Calculated properties

BiSb2Te4 [R-3m] by r²SCAN+rVV10 (remark: elastically unstable) => density 6.96 g/cm³
Al2N2Ti3V [P3m1] by r²SCAN+D3(BJ) => calculated band gap 0.0 eV
MgO(100) (Fm-3m) deposited on Sr2NI(0001) (R-3m) by r²SCAN+rVV10 => work of separation 0.185 J/m², shortest distance across 3.37 Å, interface dipole 0.216 eV
Au (211) [Im-3m], Au termination above Au by DFT (r2SCAN) => surface energy 0.9 J/m² [expt.: Au (fcc, Fm-3m): mean surface energy = 1.4 J/m²]
La21Fe8C12Sb7 [Fm-3m] by DFT (r2SCAN) (remark: metallic, and in good metals electrons carry most of the heat) => bulk over shear modulus 1.89, longitudinal sound speed 4.02 km/s, transverse sound speed 2.24 km/s, mean sound speed 2.49 km/s, Debye temperature 259 K, minimum lattice thermal conductivity 0.58 W/(m K)
delafossite CoO2Pt by AM05 => density of states within about 0.2 eV of the Fermi level 0.199 states/eV per atom, mean Fermi velocity 5.591 10⁵ m/s
CoMg2Nb2O8 [C2/c] by hybrid DFT (HSE06) => calculated least direct gap 3.96 eV, calculated band gap with spin-orbit coupling 3.85 eV
Fe4ScZr [F-43m] by DFT (r2SCAN) => bulk modulus 132 GPa
Cu3LiTe4Ti [P-43m], (111) plane strained biaxially by +4.5% by PET-MAD-S 1.6 (machine-learned potential) => lowest optical phonon at the zone centre (negative if imaginary) 56.16 cm⁻¹
B2BeFe5 [I4/mcm], double counting: fixed, bands: r2scan, kelvin: 600 by r²SCAN+DMFT at 600 K with a fixed double counting => magnetic ions' share of the states at the poorer edge of the gap by DMFT, taken as 0 if there is no gap or a wide band sets it 0.00 %
Ca2Hg3La [Cmmm] by DFT (r2SCAN) => density 8.21 g/cm³, energy above competing phases 23 meV/atom, cohesive energy 2.19 eV/atom, states at Fermi level 0.60 per eV per atom
C16H8Cl2Cu2N4O2 [P-1], holes by r²SCAN with spin–orbit coupling (remark: The undoped crystal's own electrons and holes change the coefficient by 10 μV/K or more up to 10¹⁹ per cm³ at 300 K, up to 10²⁰ at 600 K and up to 10²¹ at 900 K, and the second set's often at heavier doping and lower temperature too. Those values hang on the gap, and on giving electrons and holes the same relaxation time. r2SCAN usually makes a gap too narrow. HSE06 gives these bands a gap of 0.80 eV; The holes are so heavy that they may hop rather than move in bands, which the calculation assumes) => highest power factor over relaxation time (300 K) 5.0 ×10¹⁰ W/(m K² s), highest power factor over relaxation time (600 K) 8.5 ×10¹⁰ W/(m K² s), highest power factor over relaxation time (900 K) 9.9 ×10¹⁰ W/(m K² s)
amorphous Zn58In42 oxide by r²SCAN+rVV10 (remark: a learned potential made the glass) => electronic dielectric constant 4.55, static dielectric constant 15.9
Bi2La4PSb [P2/m] by optB88-vdW => density of states within about 0.4 eV of the Fermi level 0.223 states/eV per atom
Bi3SbSc4 [P2/c] by r²SCAN+rVV10 => calculated band gap with spin-orbit coupling 0.00 eV
Ni4Pd [Immm] by hybrid DFT (HSE06) (remark: doubtful: the cell isn't fully relaxed) => volume 13 Å³ per atom
FeMn2Mo3Nb3W3 [Imm2] by rVV10 => density of states within about 0.4 eV of the Fermi level 0.689 states/eV per atom, spin polarisation near the Fermi level 16.57 %, largest spin moment on one atom 1.069 μB
AlIn3P4 [P-43m], praseodymium substituting for indium, Δμ at the growth limit of lowest defect ΔH_f by r²SCAN with HSE06 band edges => formation energy with Fermi level in mid gap 1.96 eV
Cs2Se5Si2 [C2/c] by hybrid DFT (HSE06) => calculated band gap 3.5 eV
BaBe2F8Mg [C2/m] by hybrid DFT (HSE06) => calculated least direct gap 9.24 eV, calculated band gap with spin-orbit coupling 9.24 eV
BiSb3Te6 [Pm] by rVV10 => shear modulus (Hill average) 19.94 GPa, Young's modulus (Hill average) 50.06 GPa, highest zone-centre vibration of the computed cell 151.1 cm⁻¹, energy of mixing from Sb2Te3 and Bi2Te3 in the R-3m structure 1.058 meV/atom, Poisson's ratio (Hill average) 0.255 [expt.: Bi0.5Sb1.5Te3 (alloy, R-3m): shear modulus = 21.1 GPa (initial sample before powdering, 4 mass% excess Te, ultrasonic), Young's modulus = 45 GPa (polycrystal, ball milled, spark plasma sintered, grain size about 63 um, PEM), Poisson's ratio = 0.292 (initial sample before powdering, 4 mass% excess Te, ultrasonic)]
BaHg4Sb2 [C2/m] by MACE-MPA-0 (machine-learned potential) (remark: without LO-TO splitting) => top optical phonon 117 cm⁻¹
Bi2Fe2Al2O9 [Pbam] by hybrid DFT (HSE06) => calculated band gap 4.1 eV
As6O13 [P21/m] by DFT (r2SCAN) => electron density of states mass 0.39 m_e, effective density of conduction states at 300 K 6.1e+18 per cm³, distance to the next conduction band 1.65 eV, hole mass 3.1 m_e, hole density of states mass 8.5 m_e, effective density of valence states at 300 K 6.2e+20 per cm³